* FeHfBC (P4/nmm), under biaxial strain of +4.5% in the (001) plane: OFR2 (remark: not the ground state) density of states within about 0.2 eV of the Fermi energy 0.335 states/eV per atom, electron spin polarization in an energy window around EF -50.66 %, largest local spin magnetic moment μ_spin 1.447 μB
* Sn3Si4C3 (R3m), +3% biaxial strain in the (0001) plane: HISS (remark: doubtful) density of states within about 0.2 eV of the Fermi energy 0.046 states/eV per atom, strain-induced change in total energy 21.56 meV atom⁻¹
* BiTe (Fm-3m), (001) in-plane biaxial strain of +1.5%, no out-of-plane cell relaxation: GGA-PBEsol density of states within about 0.2 eV of the Fermi energy 0.788 states/eV per atom, average Fermi velocity 11.66 10⁵ m/s, strain-induced change in total energy 6.137 meV atom⁻¹, half-trace of the in-plane stress tensor (compression negative) 1.988 GPa
* Cu6PtIr (P4/mmm): WC density of states within about 0.2 eV of the Fermi energy 0.667 states/eV per atom
* Pd3Te2(110) (Cmcm), 11.1 Å thin film: HSE (remark: doubtful) density of states within about 0.2 eV of the Fermi energy 0.368 states/eV per atom
* NbTiVS6 (Cm): LDA (remark: doubtful: the smearing may have much effect on the result) density of states within about 0.2 eV of the Fermi energy 0.866 states/eV per atom, electron spin polarization in an energy window around EF 1.58 %, largest local spin magnetic moment μ_spin 0.334 μB
* CoRu2Mn (I4/mmm), lattice fixed to that of MnFe2Co: GGA-PBEsol (remark: doubtful) density of states within about 0.2 eV of the Fermi energy 1.089 states/eV per atom, largest local spin magnetic moment μ_spin 0.682 μB
* Ni3Sn (P63/mmc), (0001) surface, 6.3 Å film: r²SCAN density of states within about 0.2 eV of the Fermi energy 1.208 states/eV per atom
* BC2V6 (R-3), under biaxial strain of +1% in the (0001) plane: GGA-PBEsol density of states within about 0.2 eV of the Fermi energy 0.873 states/eV per atom, strain-induced change in total energy 3.102 meV atom⁻¹, half-trace of the in-plane stress tensor (compression negative) 4.854 GPa
* Cu2Au(001) (I41/amd), 17.2 Å thin film: r²SCAN (remark: doubtful) density of states within about 0.2 eV of the Fermi energy 0.347 states/eV per atom
* Mn2Pd3Fe3 (Pmmm), under biaxial strain of -1.6% in the (001) plane: r²SCAN (remark: not the ground state) density of states within about 0.2 eV of the Fermi energy 0.565 states/eV per atom, electron spin polarization in an energy window around EF -56.52 %, largest local spin magnetic moment μ_spin 3.957 μB, strain-induced change in total energy 5.089 meV atom⁻¹, half-trace of the in-plane stress tensor (compression negative) -3.822 GPa
* InCaN (P4/nmm): MS-B86bl density of states within about 0.2 eV of the Fermi energy 0.124 states/eV per atom
* Sn2Ge2As3P (C2): GGA-PBEsol density of states within about 0.2 eV of the Fermi energy 0.309 states/eV per atom
* Ti2V (P-3m1): OFR2 density of states within about 0.2 eV of the Fermi energy 1.863 states/eV per atom, average Fermi velocity 2.185 10⁵ m/s
* AgGeBi (P3m1): LDA density of states within about 0.2 eV of the Fermi energy 0.422 states/eV per atom, average Fermi velocity 8.484 10⁵ m/s
* CdZnGe2Bi4 (I-4): rMS-RPBEl density of states within about 0.2 eV of the Fermi energy 0.129 states/eV per atom
* PdCo5Ge3 (Amm2): HSE density of states within about 0.2 eV of the Fermi energy 0.193 states/eV per atom, electron spin polarization in an energy window around EF 28.26 %, largest local spin magnetic moment μ_spin 1.802 μB
* Pt2WS4Se2 (P3m1): HSE density of states within about 0.2 eV of the Fermi energy 0.074 states/eV per atom
* Ni4Pd3Co (I4/mmm): rVV10 density of states within about 0.2 eV of the Fermi energy 1.457 states/eV per atom, electron spin polarization in an energy window around EF -75.77 %, largest local spin magnetic moment μ_spin 1.972 μB, magnetocrystalline anisotropy per atom (positive favours an easy axis over an easy plane) 0.010 meV atom⁻¹, volumetric magnetocrystalline anisotropy Kmc (positive for easy axis, negative for easy plane) 0.128 MJ/m³, μ_orb of the most magnetic element 0.122 μB
* ZnAu3Y4 (P4/mmm): r2SCAN+SOC density of states within about 0.2 eV of the Fermi energy 0.542 states/eV per atom
* TiFe2Co2Au (Imm2), -1% biaxial strain in the (001) plane: r²SCAN (remark: doubtful) density of states within about 0.2 eV of the Fermi energy 0.529 states/eV per atom, electron spin polarization in an energy window around EF -32.69 %, largest local spin magnetic moment μ_spin 2.767 μB, strain-induced change in total energy 2.200 meV atom⁻¹, half-trace of the in-plane stress tensor (compression negative) -2.755 GPa
* rhombohedral Ni3C: MVS density of states within about 0.2 eV of the Fermi energy 0.611 states/eV per atom
* Mg2Sn3 (R-3m): r²SCAN (remark: doubtful) density of states within about 0.2 eV of the Fermi energy 0.470 states/eV per atom
* Cr3Si-type AlNb3, -1.5% uniaxial deformation along [001]: rVV10 density of states within about 0.2 eV of the Fermi energy 1.473 states/eV per atom